Simulation summary

Compound; Symmetry; Functional; Result; measured
NiAuZn6; P4/mmm; r2SCAN meta-GGA; "convex hull distance ΔE_hull 49 meV/atom; cohesion energy 2.26 eV per atom; electronic DOS g(E_F) 0.24 per eV per atom; band value of the electronic specific heat coefficient 4.64 mJ/(mol K²); density ρ 9.82 g/cm³; DFT+SOC formation energy -0.150 eV per atom"; -
tetragonal AgSn5Sb4; I4/mmm; r2SCAN+rVV10; "convex hull distance ΔE_hull 76 meV/atom; cohesion energy 3.10 eV per atom; electronic DOS g(E_F) 0.46 per eV per atom; band value of the electronic specific heat coefficient 10.8 mJ/(mol K²); density ρ 7.18 g/cm³; DFT+SOC formation energy 0.066 eV per atom"; -
Ir3PdGe4; Pm; r2SCAN meta-GGA; "convex hull distance ΔE_hull 0.0 meV/atom; cohesion energy 5.51 eV per atom; electronic DOS g(E_F) 0.28 per eV per atom; band value of the electronic specific heat coefficient 5.36 mJ/(mol K²); density ρ 12.86 g/cm³; DFT+SOC formation energy -0.371 eV per atom"; -
monoclinic Os4Al13; C2/m; r2SCAN meta-GGA; "convex hull distance ΔE_hull 0.0 meV/atom; cohesion energy 5.16 eV per atom; electronic DOS g(E_F) 0.27 per eV per atom; band value of the electronic specific heat coefficient 10.7 mJ/(mol K²); density ρ 7.11 g/cm³; DFT+SOC formation energy -0.489 eV per atom"; -
monoclinic MgIn5Te8; C2; r2SCAN+rVV10; "convex hull distance ΔE_hull 49 meV/atom; cohesion energy 2.97 eV per atom; electronic DOS g(E_F) 0.28 per eV per atom; band value of the electronic specific heat coefficient 9.2 mJ/(mol K²); density ρ 5.34 g/cm³; DFT+SOC formation energy -0.463 eV per atom"; -
monoclinic Sc8TiGa2; C2/m; r2SCAN meta-GGA; "convex hull distance ΔE_hull 87 meV/atom; cohesion energy 4.08 eV per atom; electronic DOS g(E_F) 0.87 per eV per atom; band value of the electronic specific heat coefficient 22.5 mJ/(mol K²); density ρ 3.77 g/cm³"; -
filled skutterudite LaFe4As12; -; r2SCAN meta-GGA; "convex hull distance ΔE_hull 0.0 meV/atom; cohesion energy 3.69 eV per atom; electronic DOS g(E_F) 0.41 per eV per atom; band value of the electronic specific heat coefficient 16.5 mJ/(mol K²); density ρ 7.31 g/cm³"; Sommerfeld coefficient = 134 mJ/(mol K²) (filled skutterudite, from fit above the Curie temperature, specific heat)
tetragonal LaIrSi3; I4mm; r2SCAN meta-GGA; "convex hull distance ΔE_hull 0.0 meV/atom; cohesion energy 5.91 eV per atom; electronic DOS g(E_F) 0.31 per eV per atom; band value of the electronic specific heat coefficient 3.60 mJ/(mol K²); density ρ 7.60 g/cm³; DFT+SOC formation energy -0.891 eV per atom"; Sommerfeld coefficient = 4.5 mJ/(mol K²)
tetragonal TaSiAs; P4/nmm; r2SCAN meta-GGA; "convex hull distance ΔE_hull 0.0 meV/atom; cohesion energy 5.71 eV per atom; electronic DOS g(E_F) 0.24 per eV per atom; band value of the electronic specific heat coefficient 1.71 mJ/(mol K²); density ρ 9.77 g/cm³; DFT+SOC formation energy -0.543 eV per atom"; -
hexagonal Tl5Pb3Cl12; P-62m; r2SCAN+rVV10; "convex hull distance ΔE_hull 69 meV/atom; cohesion energy 3.09 eV per atom; electronic DOS g(E_F) 0.50 per eV per atom; band value of the electronic specific heat coefficient 23.4 mJ/(mol K²); density ρ 5.77 g/cm³; DFT+SOC formation energy -1.158 eV per atom"; -
YIn2; Imma; r2SCAN meta-GGA; "convex hull distance ΔE_hull 30 meV/atom; cohesion energy 3.53 eV per atom; electronic DOS g(E_F) 0.58 per eV per atom; band value of the electronic specific heat coefficient 4.08 mJ/(mol K²); density ρ 6.88 g/cm³"; -
Sr2ZnPtO6; C2/m; r2SCAN meta-GGA; "convex hull distance ΔE_hull 34 meV/atom; cohesion energy 4.58 eV per atom; electronic DOS g(E_F) 0.37 per eV per atom; band value of the electronic specific heat coefficient 8.6 mJ/(mol K²); density ρ 7.11 g/cm³; DFT+SOC formation energy -1.823 eV per atom"; -
rhombohedral CdZnAsCl; R3m; r2SCAN+rVV10; "convex hull distance ΔE_hull 85 meV/atom; cohesion energy 2.41 eV per atom; electronic DOS g(E_F) 0.06 per eV per atom; band value of the electronic specific heat coefficient 0.60 mJ/(mol K²); density ρ 4.69 g/cm³"; -
tetragonal Y4Ni2Pd; I-42d; r2SCAN meta-GGA; "convex hull distance ΔE_hull 85 meV/atom; cohesion energy 4.67 eV per atom; electronic DOS g(E_F) 0.58 per eV per atom; band value of the electronic specific heat coefficient 9.52 mJ/(mol K²); density ρ 6.08 g/cm³"; -
tetragonal MgCoZn2; I4/mmm; r2SCAN meta-GGA; "convex hull distance ΔE_hull 107 meV/atom; cohesion energy 2.36 eV per atom; electronic DOS g(E_F) 0.25 per eV per atom; band value of the electronic specific heat coefficient 2.32 mJ/(mol K²); density ρ 6.46 g/cm³"; -
hexagonal Mg2PtGa; P63/mmc; r2SCAN meta-GGA; "convex hull distance ΔE_hull 0.0 meV/atom; cohesion energy 3.69 eV per atom; electronic DOS g(E_F) 0.26 per eV per atom; band value of the electronic specific heat coefficient 2.48 mJ/(mol K²); density ρ 7.35 g/cm³; DFT+SOC formation energy -0.699 eV per atom"; -